Simulation summary

## rhombohedral ScAlCO (R-3m)
Boltzmann equation in r2SCAN results
coherence fraction κ_C/(κ_P + κ_C) at 300 K from r2SCAN BTE calculations: 2.00 %
anisotropy factor κ_lat(max)/κ_lat(min) at T = 300 K from the BTE with the r2SCAN meta-GGA: 1.02
smallest principal value of the lattice thermal conductivity tensor at 300 K from the Boltzmann transport equation with r²SCAN: 17.19 W/(m·K)
mean phonon Γ/ω at 300 K (r2SCAN BTE): 1.70 %
Tr(κ_L)/3 (r2SCAN, T = 300 K): 17.45 W/(m·K)

## orthorhombic ZrTaC (Pmmn)
DFT (r2SCAN) results
Fermi-level DOS projected onto Zr 4d orbitals (per eV per Zr atom): 0.85
Fermi-level DOS projected onto Ta 5d orbitals (per eV per Ta atom): 0.42
Fermi-level DOS projected onto C 2p orbitals (per eV per C atom): 0.079

## orthorhombic Na8Sb2Se (Immm)
r2SCAN+rVV10 results
conduction-band effective mass: 0.15 m_0

## tetragonal Hg2SnSiP4 (I-4)
hybrid DFT (HSE06) results
calculated E_g: 1.2 eV